DFT results

compound	space group	theory	logarithmic average phonon frequency ω_log with spin-orbit coupling [meV]	twice the first moment of the Eliashberg function α²F(ω) with SOC [meV²]
L12 Pt3Pb	Pm-3m	DFT-PBEsol	7.2	16